* PO$_2$F (P2$_1$2$_1$2$_1$, no. 19): r2SCAN+rVV10 ⟨V$_{Bader}$⟩(P) 2.9 Å³, ⟨V$_{Bader}$⟩(O) 16.0 Å³, ⟨V$_{Bader}$⟩(F) 13.6 Å³